Calculated properties

1. Cs3NbSe4 (Pnma): r²SCAN+rVV10 mean Bader basin volume V_Bader of Cs 39.5 Å^3, mean Bader basin volume V_Bader of Nb 15.8 Å^3, mean Bader basin volume V_Bader of Se 43.6 Å^3
2. Fe4CuSr10O20 (I4/m): r²SCAN+U mean Bader basin volume V_Bader of Sr 16.1 Å^3, mean Bader basin volume V_Bader of Cu 7.7 Å^3, mean Bader basin volume V_Bader of Fe 6.5 Å^3, mean Bader basin volume V_Bader of O 13.3 Å^3
3. C16H10ClNO2 (P-1): r²SCAN+rVV10 mean Bader basin volume V_Bader of C 10.1 Å^3, mean Bader basin volume V_Bader of H 6.3 Å^3, mean Bader basin volume V_Bader of O 16.5 Å^3, mean Bader basin volume V_Bader of N 15.5 Å^3, mean Bader basin volume V_Bader of Cl 28.2 Å^3
4. GaIrYLa (Amm2): DFT (r2SCAN) mean Bader basin volume V_Bader of La 23.7 Å^3, mean Bader basin volume V_Bader of Y 17.2 Å^3, mean Bader basin volume V_Bader of Ir 31.5 Å^3, mean Bader basin volume V_Bader of Ga 24.5 Å^3
5. Cu3TiSe4 (P-43m): DFT (r2SCAN) mean Bader basin volume V_Bader of Cu 15.0 Å^3, mean Bader basin volume V_Bader of Ti 9.9 Å^3, mean Bader basin volume V_Bader of Se 30.9 Å^3
6. CeIn2 (Imma): DFT (r2SCAN) mean Bader basin volume V_Bader of Ce 25.3 Å^3, mean Bader basin volume V_Bader of In 29.0 Å^3
7. AlInMgO4 (P4122): DFT (r2SCAN) mean Bader basin volume V_Bader of Mg 4.5 Å^3, mean Bader basin volume V_Bader of In 13.8 Å^3, mean Bader basin volume V_Bader of Al 3.2 Å^3, mean Bader basin volume V_Bader of O 13.5 Å^3
8. orthorhombic praseodymium scandate: DFT (r2SCAN) mean Bader basin volume V_Bader of Pr 17.0 Å^3, mean Bader basin volume V_Bader of Sc 8.1 Å^3, mean Bader basin volume V_Bader of O 13.6 Å^3
9. HfVIr (Imma): DFT (r2SCAN) mean Bader basin volume V_Bader of Hf 13.9 Å^3, mean Bader basin volume V_Bader of V 11.7 Å^3, mean Bader basin volume V_Bader of Ir 22.8 Å^3
10. AlCo8Zr3 (R3m): DFT (r2SCAN) mean Bader basin volume V_Bader of Zr 13.4 Å^3, mean Bader basin volume V_Bader of Co 13.7 Å^3, mean Bader basin volume V_Bader of Al 11.4 Å^3
11. CrTlCs2Br6 (Fm-3m): r²SCAN+U+rVV10 mean Bader basin volume V_Bader of Cs 41.1 Å^3, mean Bader basin volume V_Bader of Tl 27.8 Å^3, mean Bader basin volume V_Bader of Cr 10.2 Å^3, mean Bader basin volume V_Bader of Br 38.1 Å^3
12. Pt2Pd5Ni2 (C2/m): DFT (r2SCAN) mean Bader basin volume V_Bader of Ni 10.8 Å^3, mean Bader basin volume V_Bader of Pd 14.6 Å^3, mean Bader basin volume V_Bader of Pt 16.9 Å^3